Simulation summary

At the HSE06, on the structure from r2SCAN, of the electrons alone, at long wavelengths level, Bi1 C2 K1 O6 (R-3, #148) shows a HSE06-calculated refractive-index anisotropy Δn of 0.308 and a refractive index from the HSE06 hybrid functional of 1.716.
At the HSE06, on the structure from r2SCAN+rVV10, of the electrons alone, at long wavelengths level, As1 Ga1 shows a HSE06-calculated refractive-index anisotropy Δn of 0.000 and a refractive index from the HSE06 hybrid functional of 3.272. When it is measured, the refractive index is 3.6 (zincblende, single crystal, n0).
At the HSE06, on the structure from r2SCAN, of the electrons alone, at long wavelengths level, C2 O2 Tl1 (C2/m, #12) shows a HSE06-calculated refractive-index anisotropy Δn of 0.481 and a refractive index from the HSE06 hybrid functional of 1.926.
According to HSE06, on the structure from r2SCAN, of the electrons alone, at long wavelengths, Ag1 F4 Li1 (C2/m, #12) has a HSE06-calculated refractive-index anisotropy Δn of 0.377 and a refractive index from the HSE06 hybrid functional of 1.648.